Computed values

- Th₂PtCl₂ (P3̄m1): r2SCAN+rVV10 unit cell volume 142.3 Å³, number of atoms in the cell 5
- RbBiTe2 (P63/mmc): DFT-PBEsol unit cell volume 301.8 Å³, number of atoms in the cell 8, volume per atom 37.73 Å³